Computed values

Formula  Method  Remark  Ideal work of separation [J m-2]  Effective work of adhesion min(W_sep, 2γ_metal) [J m-2]  Contact angle [degrees]
Rh(001) on LaScO3(100)  r2SCAN+rVV10  this method failed a lab check: a work of adhesion's change between two substrates  1.94  1.94  112